Calculated properties

## Cd₄ZnTe₅ (#160)
AMSET without the carriers' screening of phonons (r2SCAN's bands fitted to HSE06's, with spin-orbit coupling) results
electron mobility at 600 K (AMSET): 217 cm2/V·s
Seebeck coefficient calculated with AMSET at 600 K and an electron concentration of 10¹⁹ cm⁻³: -134 μV K⁻¹
AMSET electron mobility along the second-best axis at 600 K: 238 cm2/V·s
inverse electron lifetime due to polar phonons in the impurity-free crystal at 600 K: 58.1 per ps
polar optical phonon (POP) fraction of intrinsic electron scattering at 600 K: 95 %
σ (AMSET, ne = 10¹⁹ cm⁻³, T = 600 K): 230 S/cm